Computed values

At the r²SCAN + SOC level, hole carriers in monoclinic calcium dicarbide-III shows a thermopower at 300 K for a doping level of 1e+18 cm⁻³ of 743 μV/K, a thermopower at 300 K for a doping level of 1e+19 cm⁻³ of 545 μV/K, a thermopower at 300 K for a doping level of 1e+20 cm⁻³ of 348 μV/K and a thermopower at 300 K for a doping level of 1e+21 cm⁻³ of 163 μV/K.
At the r²SCAN with HSE06's shift level, a-Ge16As44P7Se33 (at.%) (remark: a learned potential made the glass) shows a n at 1550 nm of 3.278.
At the DFT-r2SCAN level, BFe6P2 (P-62m) shows a magnetic moment at the B site of -0.16 Bohr magnetons and a magnetic moment at the P site of -0.08 Bohr magnetons.
At the DFT-r2SCAN level, 1T-chromium diselenide shows an electronic density of states near the Fermi level (within about 0.4 eV) of 0.518 states/eV per atom, a spin polarisation near the Fermi level of 53.02 % and a largest local magnetic moment (spin contribution) of 2.764 Bohr magnetons.
At the r²SCAN+U level, Nb3O8V (Cm) shows a net spin moment of 0.3 μB/atom.
According to DFT-r2SCAN, CrFeGaMn (F-43m) has a plasma frequency ωp of 2.92 eV, an rms electron group velocity at EF of 2.57 ×10⁵ m/s, an electrical resistivity times electron MFP of 17.7 ×10⁻¹⁶ Ω m² and a degree of transport spin polarisation of 87 %.
At the DFT-r2SCAN level, Co5LaP2 (Immm) shows an optical dielectric constant (real part, 633 nm) of -3.1 and an imaginary part of the dielectric constant at a wavelength of 633 nm of 21.
According to DFT-r2SCAN, Co2IrNi2 (C2/m) has a magnetic moment at the Co site of 2.06 Bohr magnetons, a magnetic moment at the Ni site of 0.82 Bohr magnetons and a magnetic moment at the Ir site of 0.82 Bohr magnetons.
At the DFT-r2SCAN level, RbK3Na2As2 (P3m1) (-2% uniaxial strain along [11-20]) shows a lowest optical phonon frequency at Γ (imaginary shown as negative) of 48.81 cm⁻¹.
According to DFT-r2SCAN, SrGeF (R-3m) has a conduction-band density-of-states effective mass of 0.14 m_0, an effective density of states in the conduction band at 300 K of 1.4e+18 per cm³, a spacing of the two lowest CBs of 1.27 eV, a valence-band hole effective mass of 1.1 m_0, a density-of-states mass md* for holes of 2.8 m_0 and an effective density of states for holes at T = 300 K of 1.2e+20 per cm³.
According to DFT-r2SCAN, Hf3MgN4 (Pm-3m) has a signed spin polarisation of the current (majority +, minority −) of 0.00 %, a smallest principal plasma frequency of 6.71 eV, an ωp (maximum over directions) of 6.71 eV, a resistivity–mean free path product of 12.8 10⁻¹⁶ Ω m², a ρλ figure of merit along the optimum axis of 12.8 10⁻¹⁶ Ω m² and a ρλ figure of merit along the least favorable axis of 12.8 10⁻¹⁶ Ω m².
According to DFT-r2SCAN, La4MgSc (P4/mmm) has a bulk modulus of 28 GPa.
At the DFT-r2SCAN level, GaIrZr4 (P4/mcc) shows a normalized volume derivative of the magnetic moment, (V/M)(dM/dV) of 12.5.
According to HSE06 + SOC, hole carriers in spinel magnesium gallium oxide has a thermopower at 600 K for a doping level of 1e+18 cm⁻³ of 893 μV/K, a thermopower at 600 K for a doping level of 1e+19 cm⁻³ of 695 μV/K, a thermopower at 600 K for a doping level of 1e+20 cm⁻³ of 496 μV/K and a thermopower at 600 K for a doping level of 1e+21 cm⁻³ of 300 μV/K.
According to DFT-r2SCAN, N3ScZr2 (1 0 2) (Pnma) has an E_surf of 1.8 J/m².
At the DFT-r2SCAN level, YWN3 (Ama2) shows a largest electro-optic tensor element rij of 3.14 pm/V, a maximum electro-optic figure of merit n³r of 51.3 pm/V and a maximum electro-optic figure of merit n³r/ε (ε along the field) of 2.70 pm/V.
At the r²SCAN+rVV10 level, hexagonal LiPd (10-11)/tetragonal BAsO4 (100) (remark: this method failed a lab check: work of separation) shows a work of separation per unit area of 1.92 J/m².
At the DFT-r2SCAN level, GeIr2Zn (P4/mmm) shows a mean Bader effective charge QB of Ir of -0.68 e, a mean Bader effective charge QB of Zn of 0.62 e and a mean Bader effective charge QB of Ge of 0.74 e.
According to DFT-HSE06, Br8Cu3Ni (C2/m) has a calculated band-gap energy of 1.8 eV.
According to DFT-r2SCAN, Al11Ga3 (Immm) has an unscreened free-electron (Drude) plasma energy of 7.50 eV, a minimum unscreened ħω_p over polarizations of 6.41 eV, a lowest plasmon energy of 14.79 eV, a −ε1/ε2 at 633 nm of 1.3, a total solar absorptance of an opaque surface of 13 % and a visible light transmittance of a 10 nm film of 8 %.
According to DFT-r2SCAN, Cu3Pd4Sn (I4/mmm) has a V/N of 14 A^3/atom.
At the DFT-r2SCAN level, defect chalcopyrite manganese selenogallate shows a mean local plus induced spin moment per Mn atom of 5 Bohr magnetons.
At the DFT-r2SCAN level, RuSi64 (P-43m) shows a conduction-band density-of-states effective mass of 0.73 m_0, an effective density of states in the conduction band at 300 K of 1.6e+19 per cm³, an energy difference from the first conduction band to the next with the same spin of 0.10 eV, a valence-band hole effective mass of 1.2 m_0, a density-of-states mass md* for holes of 1.4 m_0 and an effective density of states for holes at T = 300 K of 4.2e+19 per cm³.
According to DFT-PBEsol, ScIn2GaO6 (P-6m2) has a heat of formation of -2.2 eV per atom.
At the r²SCAN+rVV10 level, InSnTe3 (C2/m) shows a crystallographic density Dx of 6.29 g/cm^3.
At the DFT-r2SCAN level, As3Pt4Sr2Zn (P-4m2) shows a density of states at the Fermi level with spin-orbit coupling of 0.44 per eV per atom.
At the DFT-r2SCAN level, MoCr5Rh6 (P2/m) shows a molybdenum 4d occupation number per atom of 5.1, a molybdenum 4d band centre (filled states only, Fermi level at zero) of -2.97 eV, a chromium 3d occupation number per atom of 4.9, a chromium 3d band centre (filled states only, Fermi level at zero) of -1.96 eV, a rhodium 4d occupation number per atom of 8.3 and a rhodium 4d band centre (filled states only, Fermi level at zero) of -2.93 eV.
According to HSE06 + SOC, hole carriers in AsS6Sb3 (Pmc21) has a thermopower at 600 K for a doping level of 1e+18 cm⁻³ of 695 μV/K, a thermopower at 600 K for a doping level of 1e+19 cm⁻³ of 497 μV/K, a thermopower at 600 K for a doping level of 1e+20 cm⁻³ of 300 μV/K and a thermopower at 600 K for a doping level of 1e+21 cm⁻³ of 116 μV/K.
At the DFT-r2SCAN level, Ca2SnO2Se2 (C2/m) shows an E_above_hull of 58 meV per atom, a cohesive energy (E_coh) of 4.67 eV per atom, a crystallographic density Dx of 4.70 g/cm^3 and a formation energy per atom including spin-orbit coupling of -2.076 eV per atom.
At the DFT-r2SCAN level, AlN4Sc2Y (P3m1) shows a heat of formation of -1.7 eV per atom.
At the r²SCAN+rVV10 shifted to the HSE06 gap level, CsPmSe4Ti (P21/m) (remark: 4f levels left out) shows a calculated absorption edge offset above Eg of 0.13 eV, a direct optical absorption onset E_onset at 10 μm⁻¹ of 2.89 eV, an α_direct at λ = 589 nm of 0.00 per μm and an ideal solar cell efficiency η (thickness L = 0.5 μm, direct absorption) of 9.4 %.
According to DFT-r2SCAN, Al5Cu5Sc2 (Pmmm) has a Fermi-level density of states of 0.31 per eV per atom.